Simulation summary

La3Pt8Ga3 in C2/m, no. 12 / DFT-r2SCAN / ε′(633 nm): -0.71 / imaginary permittivity ε″ at 633 nm: 20